Calculated properties

Au1 Ga2 Ge7 Ir8 Ta9 (space group Imm2, orthorhombic) by HSE06 → computed smallest direct band-gap energy E_g,dir 1.61 eV
Br2 Ca2 O2 Zn1 (space group I4/mmm, tetragonal) by r2SCAN+rVV10 → computed smallest direct band-gap energy E_g,dir 3.32 eV